Simulation summary

LiRaSF [Cmcm, orthorhombic] by r²SCAN → cell volume V (16 atoms) 331.7 Å³
L10 AuCu [P4/mmm] by r²SCAN → cell volume V 29.11 Å³, number of atoms in the cell 2, volume per atom 14.56 Å³